DFT results

| Formula | Space group | Functional | Remark | Net moment per formula unit [μB] |
|---|---|---|---|---|
| Sn16Te7O40 | P1 | r2SCAN+rVV10 | - | 0.00 |
| NaCu(SO4)F | C2/c, monoclinic | r²SCAN | - | 0.00 |
| Ta2AlC MAX phase | P63/mmc, hexagonal | r²SCAN | - | 0.00 |
| CdZn7Se8 | F-43m, cubic | r²SCAN | - | 0.00 |
| Mn4RhSiB2 | I4/mcm | r²SCAN | - | 0.00 |
| LuFe2O4 | R-3m | HSEsol | in its own antiferromagnetic order | 0.00 |
| ZrSb | Cmcm, orthorhombic | r²SCAN | the magnetic order is undecided | 0.45 |
| Zr2Bi | Cmcm, orthorhombic | r²SCAN | - | 0.52 |
| NaTi2Ta2N5 | C2/m, monoclinic | GGA-PBEsol | - | 0.00 |
| NbMoSe3Te | P3m1, trigonal | rSCAN | doubtful: a missing or small moment may come from starting with too little spin, or none | 0.00 |
| Cr3TaS8 | P-6m2, hexagonal | r²SCAN | - | 0.61 |
| TaMnAu6 | C2/m | BEEF-vdW | another spin order may be lower | 4.31 |
| epsilon-Bi2O3 | Pccn | r2SCAN+rVV10 | - | 0.00 |
| HoFe3B2 | P6/mmm, hexagonal | GGA-PBEsol | doubtful: a reported test of magnetic order or of stability may not show what is said of it; other calculations of this phase find no net moment | 6.74 |
| Li4Co3Ti3Nb2O16 | Cm, monoclinic | r2SCAN+U | the magnetic order is undecided | 3.00 |
| Cs3Au3As2 | Cmcm, orthorhombic | r²SCAN | - | 0.00 |